With r2SCAN meta-GGA, we obtain for PbF2 in Fm-3m a root-mean-square displacement of Pb along one axis at 298 K of 0.104 Å and a root-mean-square displacement of F along one axis at 298 K of 0.135 Å. Calculations on Mn₃Fe₂Si₃ in P6₃/mcm with r2SCAN meta-GGA yield a root-mean-square displacement of Mn along one axis at 298 K of 0.073 Å, a root-mean-square displacement of Fe along one axis at 298 K of 0.061 Å and a root-mean-square displacement of Si along one axis at 298 K of 0.067 Å. With r2SCAN meta-GGA, we obtain for CoCN₂ in P6₃/mmc a root-mean-square displacement of Co along one axis at 298 K of 0.081 Å, a root-mean-square displacement of C along one axis at 298 K of 0.080 Å and a root-mean-square displacement of N along one axis at 298 K of 0.091 Å. Calculations on Mn₂Fe(PO₄)₃ in C2/c with r²SCAN+U yield a root-mean-square displacement of Mn along one axis at 298 K of 0.071 Å, a root-mean-square displacement of Fe along one axis at 298 K of 0.092 Å, a root-mean-square displacement of P along one axis at 298 K of 0.070 Å and a root-mean-square displacement of O along one axis at 298 K of 0.106 Å. Calculations on Sc₂Se₂S in Immm with r2SCAN meta-GGA yield a root-mean-square displacement of Sc along one axis at 298 K of 0.090 Å, a root-mean-square displacement of Se along one axis at 298 K of 0.086 Å and a root-mean-square displacement of S along one axis at 298 K of 0.101 Å. With r²SCAN+U, we obtain for CaVF₄ in C2/c a root-mean-square displacement of Ca along one axis at 298 K of 0.082 Å, a root-mean-square displacement of V along one axis at 298 K of 0.078 Å and a root-mean-square displacement of F along one axis at 298 K of 0.106 Å. With r2SCAN meta-GGA, we obtain for LaAuGe in P6₃mc a root-mean-square displacement of La along one axis at 298 K of 0.090 Å, a root-mean-square displacement of Au along one axis at 298 K of 0.096 Å and a root-mean-square displacement of Ge along one axis at 298 K of 0.098 Å. Calculations on Ca5MgS6 in C2/m with r2SCAN meta-GGA yield a root-mean-square displacement of Ca along one axis at 298 K of 0.089 Å, a root-mean-square displacement of Mg along one axis at 298 K of 0.114 Å and a root-mean-square displacement of S along one axis at 298 K of 0.087 Å. Calculations on kröhnkite-type Na₂Cd(SeO₄)₂·2H₂O with r2SCAN meta-GGA yield a root-mean-square displacement of Na along one axis at 298 K of 0.166 Å, a root-mean-square displacement of Cd along one axis at 298 K of 0.117 Å, a root-mean-square displacement of H along one axis at 298 K of 0.176 Å, a root-mean-square displacement of Se along one axis at 298 K of 0.103 Å and a root-mean-square displacement of O along one axis at 298 K of 0.136 Å. Calculations on NdBi2O4I in P4/mmm with r2SCAN meta-GGA yield a root-mean-square displacement of Nd along one axis at 298 K of 0.078 Å, a root-mean-square displacement of Bi along one axis at 298 K of 0.079 Å, a root-mean-square displacement of O along one axis at 298 K of 0.087 Å and a root-mean-square displacement of I along one axis at 298 K of 0.120 Å. Calculations on Sr4Sb6O19 in I23 with r2SCAN meta-GGA yield a root-mean-square displacement of Sr along one axis at 298 K of 0.095 Å, a root-mean-square displacement of Sb along one axis at 298 K of 0.060 Å and a root-mean-square displacement of O along one axis at 298 K of 0.085 Å. With r2SCAN meta-GGA, we obtain for CaBi₆O₄(PO₄)₄ in P1̄ a root-mean-square displacement of Ca along one axis at 298 K of 0.114 Å, a root-mean-square displacement of Bi along one axis at 298 K of 0.087 Å, a root-mean-square displacement of P along one axis at 298 K of 0.076 Å and a root-mean-square displacement of O along one axis at 298 K of 0.103 Å. Calculations on Li₃SmSb₂ in P3̄m1 with r2SCAN meta-GGA yield a root-mean-square displacement of Li along one axis at 298 K of 0.143 Å, a root-mean-square displacement of Sm along one axis at 298 K of 0.091 Å and a root-mean-square displacement of Sb along one axis at 298 K of 0.090 Å. Calculations on Bi₂CrO₆ in Aea2 with r2SCAN meta-GGA yield a root-mean-square displacement of Bi along one axis at 298 K of 0.100 Å, a root-mean-square displacement of Cr along one axis at 298 K of 0.096 Å and a root-mean-square displacement of O along one axis at 298 K of 0.129 Å. With r2SCAN meta-GGA, we obtain for Pd₅B₂ in C2/c a root-mean-square displacement of Pd along one axis at 298 K of 0.077 Å and a root-mean-square displacement of B along one axis at 298 K of 0.097 Å. With r²SCAN+rVV10, we obtain for KSnAsS5 in Pbam a root-mean-square displacement of K along one axis at 298 K of 0.211 Å, a root-mean-square displacement of Sn along one axis at 298 K of 0.130 Å, a root-mean-square displacement of As along one axis at 298 K of 0.140 Å and a root-mean-square displacement of S along one axis at 298 K of 0.151 Å. With r2SCAN meta-GGA, we obtain for full-Heusler Ni2HfSn in Fm-3m a root-mean-square displacement of Ni along one axis at 298 K of 0.113 Å, a root-mean-square displacement of Hf along one axis at 298 K of 0.069 Å and a root-mean-square displacement of Sn along one axis at 298 K of 0.075 Å.